Calculated properties

Calculations on Fe7C3 (iron carbide) (space group Pnma) with r²SCAN+D4 yield a volume of the conventional unit cell (Z = 4) of 362.0 Å³. Calculations on chalcopyrite-type zinc tin antimonide with MACE-MPA-0 (machine-learned potential) yield a volume of the conventional unit cell of 515.0 Å³, a number of atoms in the cell of 16 and a volume per atom of 32.19 Å³. Calculations on ordered In0.75Ga0.25Te (space group I422) with optB88-vdW yield a volume of the conventional unit cell (16 atoms) of 527.4 Å³. Calculations on LiSi4C2N3 (space group Cmc21) with DFT (r2SCAN) yield a volume of the conventional unit cell of 397.6 Å³ and a number of formula units Z of 4. Calculations on ordered LiCd0.5Zn0.5As (space group R3m) with PET-MAD-S 1.6 (machine-learned potential) yield a volume of the conventional unit cell (hexagonal axes, 18 atoms) of 339.4 Å³ and a volume per atom of 18.86 Å³. With DFT (PBEsol), we obtain for In4Al2PAs5 (space group Cm) a volume of the conventional unit cell (Z = 2) of 619.9 Å³ and a volume per atom of 25.83 Å³. Calculations on Sn2SeS (space group Pmc21) with rev-vdW-DF2 yield a volume of the conventional unit cell of 219.2 Å³ and a number of formula units Z of 2. Calculations on hexagonal close-packed yttrium with DFT (PBE) yield a volume of the conventional unit cell of 65.55 Å³ and a number of atoms in the cell of 2. Calculations on ordered CdSe0.5Te0.5 (space group P3m1) with DFT (PBE) yield a volume of the conventional unit cell of 130.7 Å³, a number of atoms in the cell of 4 and a volume per atom of 32.68 Å³. Calculations on Sr2CaPt4Sb3 (strontium calcium platinum antimonide) (space group P-4m2) with DFT (r2SCAN) yield a volume of the conventional unit cell of 237.9 Å³ and a number of atoms in the cell of 10. Calculations on MgZrH4 (magnesium zirconium hydride) (space group P4/mmm) with DFT (r2SCAN) yield a volume of the conventional unit cell of 53.10 Å³ and a number of formula units Z of 1. With DFT (r2SCAN), we obtain for intermetallic TiMnFePt (space group Pmmm) (remark: doubtful) a volume of the conventional unit cell of 56.45 Å³ and a number of atoms in the cell of 4. Calculations on intermetallic TiTaW2Mo4 (space group P4/mmm) with DFT (PBEsol) yield a volume of the conventional unit cell (Z = 1) of 124.9 Å³. With DFT (r2SCAN), we obtain for yttrium diselenide (space group P42/mnm) a volume of the conventional unit cell of 186.7 Å³ and a number of formula units Z of 2. With DFT (r2SCAN), we obtain for Zr6SiSb2 (space group P-62m) a volume of the conventional unit cell of 195.7 Å³, a number of formula units Z of 1 and a volume per atom of 21.74 Å³. Calculations on intermetallic Hf2MnAl3 (space group R-3m) with DFT (r2SCAN) yield a volume of the conventional unit cell (hexagonal axes, 18 atoms) of 304.7 Å³.